Calculated properties

* In2SeS2 (I4_1md, #109), conduction-band electrons: r2SCAN + SOC S (600 K, doping 1e+18 cm⁻³) -423 μV K⁻¹, S (600 K, doping 1e+19 cm⁻³) -231 μV K⁻¹, S (600 K, doping 1e+20 cm⁻³) -82 μV K⁻¹
* La3BiO6 (R-3, #148), conduction-band electrons: r2SCAN + SOC (remark: The electrons are so heavy that they may hop rather than move in bands, which the calculation assumes) S (600 K, doping 1e+18 cm⁻³) -749 μV K⁻¹, S (600 K, doping 1e+19 cm⁻³) -551 μV K⁻¹, S (600 K, doping 1e+20 cm⁻³) -352 μV K⁻¹, S (600 K, doping 1e+21 cm⁻³) -142 μV K⁻¹
* Ca6GeO8 (Fm-3m, #225), conduction-band electrons: HSE06 + SOC S (600 K, doping 1e+18 cm⁻³) -472 μV K⁻¹, S (600 K, doping 1e+19 cm⁻³) -277 μV K⁻¹, S (600 K, doping 1e+20 cm⁻³) -109 μV K⁻¹
* Sr2SiSe2S2 (P21/m), holes: r2SCAN + SOC S (600 K, doping 1e+18 cm⁻³) 673 μV K⁻¹, S (600 K, doping 1e+19 cm⁻³) 474 μV K⁻¹, S (600 K, doping 1e+20 cm⁻³) 277 μV K⁻¹, S (600 K, doping 1e+21 cm⁻³) 95 μV K⁻¹
* Zn4(P2S6)3 (C2/m, #12), conduction-band electrons: r2SCAN + SOC S (600 K, doping 1e+18 cm⁻³) -671 μV K⁻¹, S (600 K, doping 1e+19 cm⁻³) -472 μV K⁻¹, S (600 K, doping 1e+20 cm⁻³) -273 μV K⁻¹, S (600 K, doping 1e+21 cm⁻³) -59 μV K⁻¹